{"compound": "BiAsSe3", "space_group": "P21/m", "method": "HSE06 + spin-orbit coupling", "600 K intrinsic carrier concentration [cm^-3]": 9.9e+16, "900 K intrinsic carrier concentration [cm^-3]": 2.1e+18}
{"compound": "CsOs2O6", "space_group": "Fd-3m", "method": "r²SCAN", "cohesive energy (E_c) [eV per atom]": 5.10}